Calculated properties

formula  symmetry  case  method  remark  result
AgZnInF6  P-31c, #163  conduction electrons  HSE06 with spin–orbit coupling  -  maximum PF/τ at 300 K 2.9 ×10¹⁰ W/(m K² s); maximum PF/τ at 900 K 16 ×10¹⁰ W/(m K² s)
ZnHfO3  R-3c, #167  conduction electrons  r2SCAN with spin–orbit coupling  -  maximum PF/τ at 300 K 2.7 ×10¹⁰ W/(m K² s); maximum PF/τ at 600 K 7.3 ×10¹⁰ W/(m K² s); maximum PF/τ at 900 K 13 ×10¹⁰ W/(m K² s)
MgCdTe2  P3m1, #156  conduction electrons  r2SCAN with spin–orbit coupling  -  maximum PF/τ at 300 K 1.5 ×10¹⁰ W/(m K² s); maximum PF/τ at 600 K 4.1 ×10¹⁰ W/(m K² s); maximum PF/τ at 900 K 7.9 ×10¹⁰ W/(m K² s)
CdBeSe2  I-42d  holes  HSE06 with spin–orbit coupling  -  maximum PF/τ at 300 K 7.7 ×10¹⁰ W/(m K² s); maximum PF/τ at 600 K 25 ×10¹⁰ W/(m K² s); maximum PF/τ at 900 K 43 ×10¹⁰ W/(m K² s)
4H-SiC  P63mc  holes  HSE06 with spin–orbit coupling  -  maximum PF/τ at 300 K 14 ×10¹⁰ W/(m K² s); maximum PF/τ at 600 K 38 ×10¹⁰ W/(m K² s); maximum PF/τ at 900 K 64 ×10¹⁰ W/(m K² s)
delafossite copper gallium oxide  R-3m, #166  free holes  r2SCAN with spin–orbit coupling  The undoped crystal's own electrons and holes change the coefficient by 10 μV/K or more up to 10¹⁸ per cm³ at 900 K, and the second set's often at heavier doping and lower temperature too. Those values hang on the gap, and on giving electrons and holes the same relaxation time. r2SCAN usually makes a gap too narrow. HSE06 gives these bands a gap of 2.43 eV  maximum PF/τ at 300 K 58 ×10¹⁰ W/(m K² s); maximum PF/τ at 600 K 88 ×10¹⁰ W/(m K² s); maximum PF/τ at 900 K 100 ×10¹⁰ W/(m K² s)
barium zirconate  Imma, #74  conduction electrons  r2SCAN with spin–orbit coupling  -  maximum PF/τ at 300 K 13 ×10¹⁰ W/(m K² s); maximum PF/τ at 600 K 42 ×10¹⁰ W/(m K² s); maximum PF/τ at 900 K 80 ×10¹⁰ W/(m K² s)
strontium zinc oxide  Pnma, #62  conduction electrons  r2SCAN with spin–orbit coupling  -  maximum PF/τ at 300 K 2.4 ×10¹⁰ W/(m K² s); maximum PF/τ at 600 K 6.7 ×10¹⁰ W/(m K² s); maximum PF/τ at 900 K 12 ×10¹⁰ W/(m K² s)